{"formula": "RbCl (100)/RuSi (100) junction", "xc": "r2SCAN+rVV10", "work of separation [J/m2]": 0.817, "minimum atom–atom distance between film and substrate [Å]": 2.56, "interface dipole barrier [eV]": -1.85}
{"formula": "CaMg₂As₂ (0001)/BiCuS₂ (001) junction", "xc": "r2SCAN+rVV10", "work of separation [J/m2]": 0.729, "minimum atom–atom distance between film and substrate [Å]": 2.34, "interface dipole barrier [eV]": -1.02}
{"formula": "Fm-3m Pt(100) on Pa-3 PdSb2(100)", "xc": "r2SCAN+rVV10", "work of separation [J/m2]": 3.04, "minimum atom–atom distance between film and substrate [Å]": 2.56, "contact potential difference Φ(Pt) − Φ(PdSb₂) [eV]": 1.11}
{"formula": "IrO₂ (100)/Hf₅Ge₃ (101̄0) junction", "xc": "r2SCAN+rVV10", "work of separation [J/m2]": 5.81, "minimum atom–atom distance between film and substrate [Å]": 2.03, "contact potential difference Φ(IrO₂) − Φ(Hf₅Ge₃) [eV]": 2.49}
{"formula": "BaZrO₃ (110)/GeS (001) junction", "xc": "r2SCAN+rVV10", "work of separation [J/m2]": 0.57, "minimum atom–atom distance between film and substrate [Å]": 1.90, "interface dipole barrier [eV]": -0.95}
{"formula": "V₂AlC (0001)/InF₃ (112̄0) junction, fit 3", "xc": "r2SCAN+rVV10", "remark": "this method failed a lab check: work of separation", "work of separation [J/m2]": 3.13}
{"formula": "Pd₂B (101)/Au (111) junction", "xc": "r2SCAN+rVV10", "work of separation [J/m2]": 2.68, "minimum atom–atom distance between film and substrate [Å]": 2.17, "contact potential difference Φ(Pd₂B) − Φ(Au) [eV]": 0.000188}
{"formula": "La₂BiO₂ (101)/AgYTe₂ (101) junction", "xc": "r2SCAN+rVV10", "remark": "this method failed a lab check: work of separation", "work of separation [J/m2]": 1.11}
{"formula": "TbMg (110)/Bi₂Te₃ (0001) junction", "xc": "r2SCAN+rVV10", "remark": "this method failed a lab check: work of separation", "work of separation [J/m2]": 1.71}
{"formula": "SrAg₅ (101̄0)/SrGa₄O₇ (100) junction", "xc": "r2SCAN+rVV10", "remark": "this method failed a lab check: work of separation", "work of separation [J/m2]": 2.45}
{"formula": "Pmmn Cu3Al(001) on P63/mmc Ti3Al(0001)", "xc": "r2SCAN+rVV10", "work of separation [J/m2]": 3.72, "minimum atom–atom distance between film and substrate [Å]": 2.48, "contact potential difference Φ(Cu₃Al) − Φ(Ti₃Al) [eV]": 0.46}
{"formula": "Dy (101̄0)/LaCuOS (001) junction", "xc": "r2SCAN+rVV10", "remark": "this method failed a lab check: work of separation", "work of separation [J/m2]": 2.80}
{"formula": "KF (100)/Cu₃TaS₄ (110) junction, fit 2", "xc": "r2SCAN+rVV10", "work of separation [J/m2]": 0.469, "minimum atom–atom distance between film and substrate [Å]": 1.93, "interface dipole barrier [eV]": -2.03}
{"formula": "Fd-3m Bi2Sn2O7(110) on Fd-3m Gd2Ti2O7(110)", "xc": "r2SCAN+rVV10", "work of separation [J/m2]": 2.45, "minimum atom–atom distance between film and substrate [Å]": 1.96}
{"formula": "ZrSi (001)/BaAg₅ (112̄1) junction", "xc": "r2SCAN+rVV10", "work of separation [J/m2]": 1.93, "minimum atom–atom distance between film and substrate [Å]": 2.48, "contact potential difference Φ(ZrSi) − Φ(BaAg₅) [eV]": 0.281}
{"formula": "ScPd₃ (110)/cubic ZnS (110) junction", "xc": "r2SCAN+rVV10", "remark": "this method failed a lab check: work of separation", "work of separation [J/m2]": 2.06}